Simulation summary

F7 Fr3 U1 (space group Cm) | r2SCAN+U | magnetisation 0.084 T
beta-moly disilicide (space group P6222) | r2SCAN+SOC (remark: The undoped crystal's own electrons and holes change the coefficient by 10 μV/K or more up to 10¹⁹ per cm³ at 300 K, up to 10²⁰ at 600 K and up to 10²⁰ at 900 K, and the second set's often at heavier doping and lower temperature too. Those values hang on the gap, and on giving electrons and holes the same relaxation time. HSE06 gives these bands a gap of 0.54 eV) | undoped Seebeck coefficient with scattering by density of states (300 K) -59 μV/K | undoped Seebeck coefficient with scattering by density of states (600 K) -22 μV/K | undoped Seebeck coefficient with scattering by density of states (900 K) 6 μV/K
dipotassium tetrachlorocobaltate (space group P21/m) | r2SCAN+U+rVV10 | energy above hull 8 meV/atom | density 2.40 g/cm³
Li1 O4 Si1 Y1 (space group P21/c) | r²SCAN | mean phonon frequency (Li) 391 cm-1 | mean phonon frequency (Y) 197 cm-1 | mean phonon frequency (Si) 590 cm-1 | mean phonon frequency (O) 483 cm-1